Simulation summary

crystal	space group	theory	result
Cd3Sn2Se2Te3	C2/m	hybrid DFT (HSE06)	cell volume (20 atoms) 558.5 Å³; volume per atom 27.93 Å³
Cd$_4$Mg$_4$S$_4$Se$_3$Te	Imm2, No. 44	PET-OMAD-S (machine-learned potential)	volume of the conventional unit cell 832.9 Å³; number of formula units Z 2
RbLiHfO3	Cmcm	r²SCANh	unit cell volume 338.6 Å³; number of atoms in the cell 24; volume per atom 14.11 Å³
C$_6$HfNb$_3$Ta$_2$	Cm, No. 8	DFT (PBEsol)	unit cell volume (Z = 2) 268.0 Å³
Cs2CaF4	I4/mmm	DFT (PBE)	conventional cell volume 313.7 Å³; number of formula units Z 2
Ti8Pt8InSi7	F-43m	DFT (PBEsol)	cell volume V (96 atoms) 1630 Å³
Co$_2$In$_2$O$_{10}$TeZr	P2$_1$, No. 4	r²SCAN+U+rVV10	cell volume 369.6 Å³; number of formula units Z 2
CdF$_4$Rb$_2$	I4/mmm, No. 139	rev-vdW-DF2	unit cell volume (14 atoms) 273.7 Å³; volume per atom 19.55 Å³
InAlO2	P4/mmm	vdW-DF-cx	unit-cell volume (4 atoms) 57.00 Å³
C8H20AuF6N4P	C2/m	rVV10	unit cell volume (80 atoms) 729.4 Å³
AlAu$_4$Mg$_2$Sc	R$\bar{3}$m, No. 166	DFT (r2SCAN)	unit cell volume (hexagonal axes) 421.2 Å³; number of formula units Z 3
Hg$_2$PbS$_4$Sn	Cmmm, No. 65	DFT (r2SCAN)	conventional cell volume (16 atoms) 368.4 Å³; volume per atom 23.03 Å³
Ge$_8$Si$_3$Sn	P3m1, No. 156	optB88-vdW	volume of the unit cell (12 atoms) 291.3 Å³
AlGeTi$_6$	P$\bar{6}$m2, No. 187	DFT (r2SCAN)	cell volume V 129.8 Å³; number of formula units Z 1
CuAl	Pm-3m	EAM (force field)	unit cell volume (Z = 1) 22.91 Å³; volume per atom 11.46 Å³
GaNbO$_4$	I$\bar{4}$, No. 82	DFT (PBEsol)	conventional cell volume (Z = 2) 299.5 Å³
La$_2$Th	I4/mmm, No. 139	DFT (r2SCAN)	cell volume 211.9 Å³; number of atoms in the cell 6; volume per atom 35.31 Å³
Ca$_3$PbS$_4$	Cmmm, No. 65	PET-OMat-S (machine-learned potential)	unit cell volume (16 atoms) 390.7 Å³
ZrO2	Pbcn	rigid-ion Morse (force field)	cell volume (Z = 4) 151.6 Å³
Pt$_2$S$_8$SnTi	C2/m, No. 12	PET-OMat-S (machine-learned potential)	cell volume 517.0 Å³; number of atoms in the cell 24
LiMn4N4	I4/m	DFT (r2SCAN)	volume of the unit cell (18 atoms) 187.7 Å³; volume per atom 10.43 Å³
Al$_4$As$_5$P$_3$Sb$_4$	Cm, No. 8	PBE0	volume of the conventional unit cell 851.6 Å³; number of atoms in the cell 32
alpha-quartz O$_2$Si	P3$_2$21, No. 154	PBEsol+D3	unit-cell volume (9 atoms) 104.8 Å³; volume per atom 11.64 Å³
AuCo$_3$Cu$_3$Sc$_2$	Cm, No. 8	DFT (r2SCAN)	unit cell volume (Z = 2) 251.0 Å³; volume per atom 13.95 Å³
CaLaNi$_8$Sr$_2$	R3m, No. 160	DFT (PBEsol)	volume of the conventional unit cell (hexagonal axes, Z = 3) 563.8 Å³
CuAu-ordered CuInSe$_2$	-	r²SCAN+rVV10	unit cell volume (Z = 1) 96.88 Å³
Al$_2$BGaN$_4$	I$\bar{4}$2m, No. 121	PET-OMat-S (machine-learned potential)	unit cell volume 153.0 Å³; number of atoms in the cell 16
As$_3$Ga$_2$In	C222$_1$, No. 20	MACE-MPA-0 (machine-learned potential)	unit cell volume (Z = 4) 617.0 Å³
Al$_2$Ni$_2$SiY	P6/mmm, No. 191	DFT (r2SCAN)	unit cell volume (18 atoms) 269.8 Å³; volume per atom 14.99 Å³
AlB$_2$P$_3$	P6$_3$mc, No. 186	DFT (PBEsol)	cell volume V 170.4 Å³; number of formula units Z 2
Cs2CdCrBr6	I4/mmm	r²SCAN+U+rVV10	unit cell volume 641.2 Å³; number of atoms in the cell 20
CaN$_2$Si	P4$_1$2$_1$2, No. 92	hybrid DFT (HSE06)	cell volume (Z = 4) 197.9 Å³; volume per atom 12.37 Å³